With DFT-PBE, we obtain for ThCr2Si2-type BaPd2As2 a volume of the unit cell (Z = 2) of 218.8 Å³.
With DFT-PBEsol, we obtain for Ir2SbAsS2 in P2_1 a unit cell volume (Z = 2) of 206.4 Å³ and a volume per atom of 17.20 Å³.